DFT results

Ca/Si(3 ML)/GaP(110)
functional: GGA-PBEsol
log10 DOS at mid-gap: 13.16 per eV and cm²
work per unit area to separate the interface into two free surfaces: 2.98 J m⁻²

Ti on 2-plane AlP on GaP(110)
functional: PBE
log10 DOS at mid-gap: 13.48 per eV and cm²
work per unit area to separate the interface into two free surfaces: 2.15 J m⁻²
Fermi-level pinning factor S: 0.11